{"compound": "C4H4CuN4O6", "space_group": "Pmna, orthorhombic", "method": "r²SCAN+rVV10 shifted to the HSE06 gap", "energy at which direct absorption first reaches 1 per micrometre [eV]": 3.82, "computed onset energy in excess of the band gap Eg [eV]": 0.04, "energy at which direct absorption first reaches 10 per micrometre [eV]": 3.87, "589 nm absorption coefficient due to k-conserving transitions [per μm]": 0.00, "ideal PCE at 0.5 μm absorber thickness (direct transitions only) [%]": 0.2}
{"compound": "thallium mercury uranium bromide (Tl2HgUBr8)", "space_group": "P2/m, monoclinic", "method": "r²SCAN+U shifted to the HSE06 gap", "energy at which direct absorption first reaches 1 per micrometre [eV]": 3.29, "computed onset energy in excess of the band gap Eg [eV]": 0.53, "energy at which direct absorption first reaches 10 per micrometre [eV]": 4.61, "589 nm absorption coefficient due to k-conserving transitions [per μm]": 0.00, "ideal PCE at 0.5 μm absorber thickness (direct transitions only) [%]": 2.5}